First-principles data

YZnAsO (P4/nmm, no. 129) was studied in DFT-HSE06, where its unit cell volume equals 138.5 Å³ and its number of atoms in the cell equals 8.

Within DFT-r2SCAN, Li3Zn2Be8B3O16 (P-4, no. 81) is found to have a unit cell volume (32 atoms) of 238.7 Å³.

Within DFT-r2SCAN, cubic inverse perovskite Ca3GeO is found to have a unit cell volume (5 atoms) of 104.1 Å³.

Within HSE06+D3, NaInBr2 (I41/amd) is found to have a unit cell volume of 487.7 Å³ and a number of atoms in the cell of 16.